First-principles data

Cd4TeSe3 [P-43m]
functional: DFT (r2SCAN)
fixed-lattice el-ph contribution to dE_g/dT at 300 K: -0.27 meV/K
zero-point vibrational correction to the bandgap without lattice expansion: -45 meV
constant-volume vibrational band-gap renormalisation at 300 K: -109 meV